First-principles data

Calculations on tetragonal lanthanum nickel antimonide (La2Ni2Sb) in P4/mbm, no. 127 with r2SCAN yield a field gradient Vzz (La) of -6.63 ×10²¹ V/m², a field gradient's asymmetry (La) of 0.55, a quadrupole coupling size (La) of 33.0 MHz, a highest NQR line (La) of 6.85 MHz, a field gradient Vzz (Ni) of 7.46 ×10²¹ V/m² and a field gradient's asymmetry (Ni) of 0.09.